Calculated properties

Q: What does DFT-r2SCAN give for trigonal BaCa₂MgSi₂O₈ (P3̄m1, no. 164)?
A: The Pugh's ratio B/G is 1.80, the longitudinal sound velocity v_L is 7.03 km/s, the S-wave velocity V_S is 3.97 km/s, the mean sound velocity v_m is 4.42 km/s, the Debye temperature θ_D is 569 K and the minimum lattice thermal conductivity is 1.6 W/m·K.

Q: What does r2SCAN+rVV10 with HSE06 band edges give for K₂MgH₄(001) with a NaCl(100) overlayer?
A: The valence band offset ΔE_v (positive if lower in the substrate) is -2.53 eV and the conduction band offset ΔE_c (positive if lower in the substrate) is -0.448 eV.

Task: estimate the DFT-r2SCAN result for Ca2In2O5 (Pnma).
Answer: lattice thermal conductivity along the a axis at 300 K from the Boltzmann transport equation with r2SCAN 4.35 W/m·K, κ_ph(300 K) parallel to b from the Peierls–Boltzmann equation at the r²SCAN level 3.71 W/m·K, κ_ph ∥ c (300 K, BTE, r2SCAN) 3.68 W/m·K, phonon mean free path at 50% cumulative lattice thermal conductivity at 300 K (BTE, r2SCAN) 26.9 nm, lattice contribution to the thermal conductivity at 300 K (directional average, single isotope per element, r2SCAN + BTE) 3.94 W/m·K and fractional four-phonon contribution to the inverse lifetime of heat-carrying phonons at 300 K from Boltzmann transport theory at the r2SCAN level 5.9 %

Q: What does HSE06+D3 give for monoclinic ZnGaCN₃ (Cc, no. 9)?
A: The calculated band gap E_g is 3.68 eV.

Q: What does DFT-HSE06 give for triclinic intermetallic Ba₂Ca₄AlPb (P1̄, no. 2) (remark: doubtful: it includes the strain energy of another functional's geometry)?
A: The energy of mixing ΔE_mix (reference states: BaCa₂Al and BaCa₂Pb, both in space group Cmcm) is 4.279 meV atom⁻¹.

Task: estimate the r2SCAN with HSE06 band edges result for indium at the zinc position (In_Zn) in rhombohedral ZnAlAsS (R3m, no. 160) (in the growth that favours it most).
Answer: ΔE_f(q = +1) with the Fermi energy at the VBM -0.44 eV and ΔE_f(q = -1) with the Fermi energy at the VBM 3.29 eV

Q: What does DFT-r2SCAN give for Mg4ZnO5 (C2/m)?
A: The bulk modulus B_0 is 171 GPa.

Task: estimate the r2SCAN shifted to the HSE06 gap result for rhombohedral Cs₂Sn(IO₃)₆ (R3̄, no. 148).
Answer: n_o(589 nm) 1.96 and refractive index for 589 nm light polarised parallel to the c-axis 2.06

Q: What does r2SCAN+rVV10 give for monoclinic tantalum palladium selenide (Ta₂PdSe₇) (C2/m, no. 12)?
A: The plasma frequency is 0.79 eV, the r.m.s. Fermi speed is 2.22 ×10⁵ m/s, the interconnect figure of merit ρλ is 192 ×10⁻¹⁶ Ω m², the lowest free-carrier plasma energy is 0.44 eV, the largest principal value of ω_p is 1.04 eV and the resistivity × MFP along the best axis is 114 ×10⁻¹⁶ Ω m².

Q: What does r2SCAN with spin–orbit coupling give for cubic yttrium zinc oxide (Y₂ZnO₄) (Fd3̄m, no. 227)?
A: The SOC-induced split-off energy of the valence band is 0.033 eV, the hole-band spin splitting is 0.00 meV, the VB spin-splitting coefficient α is 0.00 eV Å, the spin-splitting energy ΔE (CB) is 0.00 meV and the CB spin-splitting coefficient α is 0.00 eV Å.

Task: estimate the DFT-r2SCAN result for orthorhombic intermetallic V₅Al (Cmmm, no. 65).
Answer: largest magnetic moment from the spin density integrated over an atomic sphere 1.54 μ_B

Task: estimate the r2SCAN+rVV10 result for Ag(111) deposited on ZnSiO₃(100) (remark: this method failed a lab check: work of separation).
Answer: work per unit area to separate the interface into two free surfaces 1.03 J/m2